Task: estimate the r2SCAN result for Co₂₄Mn₅ (I4̄3m, No. 217).
Answer: crystallographic density Dx 8.56 g/cc, cohesive energy Ec 4.50 eV per atom and DOS at the Fermi level 0.77 per eV per atom

When Ir (Fm-3m) is measured, the cohesive energy is 6.93 eV per atom. When Ir (cubic, Fm-3m) is measured, the density is 22.5 g/cm³.
Q: What does r2SCAN give for Ir (C2/m, No. 12)?
A: The crystallographic density Dx is 20.63 g/cc, the formation energy ΔEcp relative to the most competing phases is 234 meV atom⁻¹, the cohesive energy Ec is 6.89 eV per atom and the DOS at the Fermi level is 0.97 per eV per atom.

Task: estimate the r2SCAN result for TaNi5Cu2 (I4/mmm).
Answer: crystallographic density Dx 10.92 g/cc, formation energy ΔEcp relative to the most competing phases 22 meV atom⁻¹, cohesive energy Ec 5.00 eV per atom and DOS at the Fermi level 0.49 per eV per atom

Task: estimate the rVV10 result for MoZr₂Se₃Te₃ (P3m1, No. 156).
Answer: crystallographic density Dx 6.184 g/cc, mean NN distance 2.765 Å, length of lattice vector a 3.778 Å, unit-cell edge length c 19.51 Å and average Mo-site bond length (6 nearest neighbors) 2.803 Å

Q: What does r2SCAN+rVV10 give for non-crystalline Se₀.₄₈Te₀.₃₈Ge₀.₁₄ (remark: a learned potential made the glass)?
A: The mass density ρm is 4.88 g/cc.

Task: estimate the r2SCAN+rVV10 result for amorphous Y71Si29 oxynitride with 5% N (remark: a learned potential made the glass).
Answer: dens. 4.544 g/cc, modulus of elasticity 104.240 GPa, average cation CN 5.750, mean bond distance 2.181 Å and energy of formation from the elements -3.517 eV per atom

Q: What does r2SCAN+rVV10 give for non-crystalline Ta₀.₆₉Zr₀.₃₁Ox (remark: a learned potential made the glass)?
A: The dens. is 7.029 g/cc, the modulus of elasticity is 113.186 GPa, the average cation CN is 5.943, the mean bond distance is 2.019 Å and the energy of formation from the elements is -3.203 eV per atom.

Q: What does r2SCAN+rVV10 give for Bi₃Y₅ (P6₃/mcm, No. 193)?
A: The crystallographic density Dx is 7.73 g/cc, the formation energy ΔEcp relative to the most competing phases is -11 meV atom⁻¹, the cohesive energy Ec is 4.56 eV per atom and the DOS at the Fermi level is 0.61 per eV per atom.

Q: What does PBEsol give for HfCuGe (I4/mmm)?
A: The crystallographic density Dx is 11.16 g/cc, the formation energy ΔEcp relative to the most competing phases is -50 meV atom⁻¹ and the DOS at the Fermi level is 0.26 per eV per atom.

Task: estimate the r2SCAN result for BiGdS₃ (Pnma, No. 62).
Answer: crystallographic density Dx 6.41 g/cc, formation energy ΔEcp relative to the most competing phases 39 meV atom⁻¹ and cohesive energy Ec 4.37 eV per atom

Q: What does PBEsol give for Bi₃Al₄Sb (I4mm, No. 107)?
A: The crystallographic density Dx is 6.467 g/cc, the mean NN distance is 2.807 Å, the length of lattice vector a is 6.081 Å, the unit-cell edge length c is 11.90 Å and the average Al-site bond length (12 nearest neighbors) is 3.393 Å.

Q: What does r2SCAN give for ZnAg₂GeSe₃Te (Amm2, No. 38)?
A: The crystallographic density Dx is 5.656 g/cc, the mean NN distance is 2.481 Å, the length of lattice vector a is 8.002 Å, the length of lattice vector b is 8.394 Å and the unit-cell edge length c is 12.56 Å.